AuCeBaTeSe2 in Cmcm was studied in r2SCAN+rVV10, where its barycentre of the filled part of the Au 5d band referenced to the valence band edge E_v equals -4.48 eV, its occupation n_5s per Te atom equals 1.7, its barycentre of the filled part of the Te 5s band referenced to the valence band edge E_v equals -11.49 eV, its occupation n_5p per Te atom equals 4.7, its barycentre of the filled part of the Te 5p band referenced to the valence band edge E_v equals -2.96 eV and its occupation n_4p per Se atom equals 4.9.
Within r2SCAN+rVV10 with HSE06 band edges, P63mc AlN(10-10) on P6322 BaAl2O4(0001) is found to have a valence band step from BaAl2O4 to AlN of 1.03 eV and a conduction band step from BaAl2O4 to AlN of 1.04 eV.
Within r2SCAN, Cd/GaN (000-1) is found to have an interfacial energy of 0.98 J/m².
YLiI4 in P2/m was studied in HSE06, where its calculated electronic band gap of a single layer equals 3.23 eV.
Within r2SCAN, InSr2Ge in Amm2 (remark: metallic, and in good metals electrons carry most of the heat) is found to have a bulk/shear modulus ratio of 1.32, a P-wave velocity V_P of 3.96 km/s, a shear sound velocity of 2.43 km/s, a Debye velocity of 2.68 km/s, a Debye characteristic temperature of 250 K and a κ_L,min of 0.48 W/(m·K).
AlAg2Ba2 in Immm (same cell size and shape as Sr2Ag2Al) was studied in PBEsol (remark: without LO-TO splitting), where its highest optical phonon frequency at Γ equals 251 1/cm.
AlZn3Y3 in C2/m was studied in r2SCAN, where its occupation n_4d per Y atom equals 2.3, its occupied Y 4d band center relative to the Fermi level equals -1.54 eV, its occupation n_3d per Zn atom equals 9.9, its occupied Zn 3d band center relative to the Fermi level equals -7.26 eV, its occupation n_3p per Al atom equals 3.0 and its occupied Al 3p band center relative to the Fermi level equals -2.28 eV.
ZnHgTe2 in Pmn2_1 was studied in r2SCAN+rVV10, where its electron DOS mass m_de equals 0.058 m₀, its electron effective density of states (Nc) at room temperature equals 3.5e+17 cm^-3, its energy separation to the next conduction band equals 0.52 eV, its effective mass of a hole (m*_h) equals 0.34 m₀, its valence-band density-of-states effective mass equals 0.56 m₀ and its effective DOS N_v (T = 300 K) equals 1.1e+19 cm^-3.
Within PET-OMat-S (machine-learned potential), B7AlN8 in P3m1 is found to have a V/N of 7 Å³/atom.
Mg3Ca4Sr2Ba3Si6O24 in P3 was studied in r2SCAN, where its bulk modulus B_0 equals 112 GPa.
TaSrTlS4 in P2_1/m was studied in r2SCAN+rVV10, where its electron DOS mass m_de equals 1.4 m₀, its electron effective density of states (Nc) at room temperature equals 4.3e+19 cm^-3, its energy separation to the next conduction band equals 0.20 eV, its effective mass of a hole (m*_h) equals 1.3 m₀, its valence-band density-of-states effective mass equals 3.5 m₀ and its effective DOS N_v (T = 300 K) equals 1.6e+20 cm^-3.
Mg2SiGeP2As2 in P1 (P1 chemical order, 58% hetero-pairs) was studied in PBEsol (remark: doubtful), where its CBM effective mass equals 0.55 m₀.
Within r2SCAN with HSE06 band edges, a Ba vacancy in Sr4Ba3O7 in Immm (atomic position 4i: 0, 0, 0.15) (remark: further charges may be stable) is found to have a ZPL energy for electron capture by the -1 charge state of 2.99 eV, a Franck-Condon shift d_FC for capture of an electron by a center of charge -1 of 0.84 eV, an average phonon energy for electron capture in charge state -1 of 39 meV, a lower bound on the electron–phonon coupling strength (Huang–Rhys S) for electron capture at defect charge -1 of 21.7, a classical electron capture barrier ΔE_b (initial charge -1) of 1.37 eV and a luminescence peak if a centre of charge -1 captures an electron radiatively of 2.15 eV.
Within r2SCAN+U+rVV10 shifted to the HSE06 gap, MnBaBr6 in C2/c is found to have a long-wavelength refractive index of 2.69, an electronic dielectric constant of 7.23, a refractive index n (λ = 589 nm) of 1.43, a zero-frequency electronic birefringence Δn(0) of 0.400, a birefringence value (Δn) at λ = 589 nm of 0.567 and a direct absorption onset at α = 1 μm⁻¹ of 0.91 eV.
Within r2SCAN, CuNa2SiS4 in I-4 is found to have a volume magnetization μ_0M of 0.071 T.
Within r2SCAN, Hf2Ta2AlC3 in P63/mmc is found to have a plasma frequency of 3.18 eV, a Fermi velocity v_F (rms) of 4.15 ×10⁵ m/s, a ρλ of 21.6 ×10⁻¹⁶ Ω m², a lowest free-carrier plasma energy of 1.80 eV, a maximum plasma frequency of 3.68 eV and a resistivity × MFP along the best axis of 16.2 ×10⁻¹⁶ Ω m².
Na2CS3 in C2/c was studied in r2SCAN (remark: without LO-TO splitting), where its highest optical phonon frequency at Γ equals 914 1/cm.
Sn4TiO10 in P-1 was studied in a photovoltaic cell's simulation (drift-diffusion, with HSE06's gap and AMSET on r2SCAN's bands), where its laser power converter efficiency at a wavelength of 405 nm equals 0.00 %.
The (110) surface of K5ReC6N6 in C2/m was studied in r2SCAN+rVV10, where its surface energy γ equals 0.5 J/m².
Within r2SCAN+rVV10, C15H19AuClN3O in P2_1 is found to have an O-site V_zz of -17.9 ×10²¹ V/m², an EFG asymmetry (O) of 0.41, a modulus of the oxygen nuclear quadrupole coupling e²Qq/h of 11.1 MHz, a highest nuclear quadrupole resonance frequency of oxygen of 3.22 MHz, a Cl-site V_zz of 14.9 ×10²¹ V/m² and an EFG asymmetry (Cl) of 0.07.
Within r2SCAN, Sc2BaS4 in Cmcm is found to have a band gap pressure coefficient of -40.0 meV/GPa, a calculated ∂E_g/∂(ln V) of 2.84 eV, a calculated V(∂E_g^dir/∂V) of 2.54 eV and an inverse volume compressibility of 71.2 GPa.
Within HSE06, TiPd4 in I4/m is found to have a DOS within ~0.4 eV of E_F of 0.632 states/eV per atom.
RuCoTiSc in P4mm was studied in r2SCAN, where its mean atoms-in-molecules (AIM) charge on Sc equals 1.47 e, its mean atoms-in-molecules (AIM) charge on Ti equals 1.38 e, its mean atoms-in-molecules (AIM) charge on Co equals -1.27 e and its mean atoms-in-molecules (AIM) charge on Ru equals -1.58 e.
amorphous GeSeS (atomic ratio Ge:Se:S = 10:57:33) was studied in r2SCAN with HSE06's shift (remark: a learned potential made the glass; this method failed a lab check: Tauc gap, between like materials), where its calculated optical band gap E_g from the Tauc plot equals 1.837 eV.
The (100) surface of B2 FeTi (terminated by Ti over Fe) was studied in r2SCAN, where its vacuum work function equals 4.3 eV.
A freestanding sheet of Ge2S3Se (same cell size and shape as Sn2S3Se) was studied in PBEsol, where its calculated min. direct gap equals 0.521 eV.
Within r2SCAN, GdPd2Ge2 in I4/mmm is found to have a V/N of 18 Å³/atom.
AgCeFr2I6 in Fm-3m was studied in r2SCAN+U, where its on-site magnetic moment m_Ce equals 1.03 Bohr magnetons.
GaP (110) covered by TiN (100) was studied in r2SCAN+rVV10 (remark: this method failed a lab check: work of separation), where its work of separation equals 0.897 J/m².
NpSrNa2Br8 in P2/m was studied in r2SCAN+U, where its convex hull distance ΔE_hull equals 36 meV/atom and its ρ equals 4.00 g cm⁻³.
The (11-20) surface of HgCd2O3 in R-3m (6.8 Å thick layer) was studied in HSE06, where its calculated min. direct gap equals 1.880 eV.
VScSbO6 in C2/c was studied in r2SCAN+U, where its electron DOS mass m_de equals 4.7 m₀, its electron effective density of states (Nc) at room temperature equals 2.6e+20 cm^-3, its spacing of the two lowest conduction bands in the spin channel of the CBM equals 0.00 eV, its E_CBM(opposite spin) − E_CBM equals 0.66 eV, its effective mass of a hole (m*_h) equals 7.7 m₀ and its valence-band density-of-states effective mass equals 6.4 m₀.